{"formula": "C₁₈H₂₆K₂N₂O₄S₄", "sg": "P-1", "case": "p-type conduction", "xc": "r2SCAN+SOC", "remark": "The holes are so heavy that they may hop rather than move in bands, which the calculation assumes", "Seebeck coefficient (1e+18 cm⁻³ doping, 300 K) [μV/K]": 689, "Seebeck coefficient (1e+19 cm⁻³ doping, 300 K) [μV/K]": 491, "Seebeck coefficient (1e+20 cm⁻³ doping, 300 K) [μV/K]": 291, "Seebeck coefficient (1e+21 cm⁻³ doping, 300 K) [μV/K]": 79}
{"formula": "C11b MoGe₂", "case": "CB electrons", "xc": "HSE06+SOC", "Seebeck coefficient (1e+18 cm⁻³ doping, 300 K) [μV/K]": 2, "Seebeck coefficient (1e+19 cm⁻³ doping, 300 K) [μV/K]": 2, "Seebeck coefficient (1e+20 cm⁻³ doping, 300 K) [μV/K]": 0, "Seebeck coefficient (1e+21 cm⁻³ doping, 300 K) [μV/K]": -30}
{"formula": "ordered Bi₂Se₁.₅S₁.₅", "sg": "Pmc2₁", "case": "CB electrons", "xc": "HSE06+SOC", "Seebeck coefficient (1e+18 cm⁻³ doping, 300 K) [μV/K]": -497, "Seebeck coefficient (1e+19 cm⁻³ doping, 300 K) [μV/K]": -301, "Seebeck coefficient (1e+20 cm⁻³ doping, 300 K) [μV/K]": -119, "Seebeck coefficient (1e+21 cm⁻³ doping, 300 K) [μV/K]": -19}
{"formula": "ScCuTe₂", "sg": "C2/m", "case": "p-type conduction", "xc": "HSE06+SOC", "Seebeck coefficient (1e+18 cm⁻³ doping, 300 K) [μV/K]": 339, "Seebeck coefficient (1e+19 cm⁻³ doping, 300 K) [μV/K]": 167, "Seebeck coefficient (1e+20 cm⁻³ doping, 300 K) [μV/K]": 75}
{"formula": "Ba2MgSi2O7", "sg": "C2/c", "case": "electrons", "xc": "HSE06+SOC", "Seebeck coefficient (1e+18 cm⁻³ doping, 300 K) [μV/K]": -390, "Seebeck coefficient (1e+19 cm⁻³ doping, 300 K) [μV/K]": -200, "Seebeck coefficient (1e+20 cm⁻³ doping, 300 K) [μV/K]": -62}
{"formula": "ordered Hf₀.₂₅Zr₀.₇₅O₂", "sg": "P1", "case": "CB electrons", "xc": "HSE06+SOC", "Seebeck coefficient (1e+18 cm⁻³ doping, 300 K) [μV/K]": -688, "Seebeck coefficient (1e+19 cm⁻³ doping, 300 K) [μV/K]": -490, "Seebeck coefficient (1e+20 cm⁻³ doping, 300 K) [μV/K]": -298, "Seebeck coefficient (1e+21 cm⁻³ doping, 300 K) [μV/K]": -135}
{"formula": "Ba₃Ge₆O₉N₄", "sg": "P3", "case": "CB electrons", "xc": "HSE06+SOC", "Seebeck coefficient (1e+18 cm⁻³ doping, 300 K) [μV/K]": -373, "Seebeck coefficient (1e+19 cm⁻³ doping, 300 K) [μV/K]": -186, "Seebeck coefficient (1e+20 cm⁻³ doping, 300 K) [μV/K]": -56}
{"formula": "sulvanite-type NbCu₃S₄", "case": "CB electrons", "xc": "r2SCAN+SOC", "Seebeck coefficient (1e+18 cm⁻³ doping, 300 K) [μV/K]": -621, "Seebeck coefficient (1e+19 cm⁻³ doping, 300 K) [μV/K]": -423, "Seebeck coefficient (1e+20 cm⁻³ doping, 300 K) [μV/K]": -230, "Seebeck coefficient (1e+21 cm⁻³ doping, 300 K) [μV/K]": -79}
{"formula": "C₆H₆AgBF₄N₄", "sg": "Pc", "case": "CB electrons", "xc": "r2SCAN+SOC", "Seebeck coefficient (1e+18 cm⁻³ doping, 300 K) [μV/K]": -685, "Seebeck coefficient (1e+19 cm⁻³ doping, 300 K) [μV/K]": -487, "Seebeck coefficient (1e+20 cm⁻³ doping, 300 K) [μV/K]": -287, "Seebeck coefficient (1e+21 cm⁻³ doping, 300 K) [μV/K]": -87}
{"formula": "Ti₃Zn₂O₈", "sg": "C2/m", "case": "p-type conduction", "xc": "HSE06+SOC", "Seebeck coefficient (1e+18 cm⁻³ doping, 300 K) [μV/K]": 672, "Seebeck coefficient (1e+19 cm⁻³ doping, 300 K) [μV/K]": 474, "Seebeck coefficient (1e+20 cm⁻³ doping, 300 K) [μV/K]": 283, "Seebeck coefficient (1e+21 cm⁻³ doping, 300 K) [μV/K]": 129}
{"formula": "double perovskite MgLaNaTeO₆", "case": "CB electrons", "xc": "r2SCAN+SOC", "Seebeck coefficient (1e+18 cm⁻³ doping, 300 K) [μV/K]": -412, "Seebeck coefficient (1e+19 cm⁻³ doping, 300 K) [μV/K]": -221, "Seebeck coefficient (1e+20 cm⁻³ doping, 300 K) [μV/K]": -74}
{"formula": "Ga₃Co", "sg": "P4₂/mnm", "case": "p-type conduction", "xc": "r2SCAN+SOC", "remark": "The undoped crystal's own electrons and holes change the coefficient by 10 μV/K or more up to 10²¹ per cm³ at 300 K, up to 10²¹ at 600 K and up to 10²¹ at 900 K, and the second set's often at heavier doping and lower temperature too. Those values, of which some even have their sign reversed, hang on the overlap, and on giving electrons and holes the same relaxation time", "Seebeck coefficient (1e+18 cm⁻³ doping, 300 K) [μV/K]": -6, "Seebeck coefficient (1e+19 cm⁻³ doping, 300 K) [μV/K]": -6, "Seebeck coefficient (1e+20 cm⁻³ doping, 300 K) [μV/K]": -6, "Seebeck coefficient (1e+21 cm⁻³ doping, 300 K) [μV/K]": -8}